Computed values

compound	space group	functional	remark	M_tot per f.u. [μ_B]
copper nickel tungsten sulfide Cu6Ni3W4S20	C2, #5	r2SCAN+rVV10	the magnetic order is undecided	1.86